Calculated properties

Task: estimate the r2SCAN+rVV10 result for cesium germanium triiodide (C2/m).
Answer: mean Bader charge (Cs) 0.85 e, mean Bader charge (Ge) 0.75 e and mean Bader charge (I) -0.53 e